{"formula": "Zr6ZnSn", "sg": "P-6m2, No. 187", "xc": "r2SCAN meta-GGA", "first-step H2 uptake by mass [%]": 0.51}